Within DFT-PBEsol, LuN [Fm-3m] is found to have a unit cell volume (8 atoms) of 103.9 Å³.
BaSrIrGa [R3m] was studied in DFT-r2SCAN, where its unit cell volume (hexagonal axes, Z = 3) equals 420.9 Å³ and its volume per atom equals 35.07 Å³.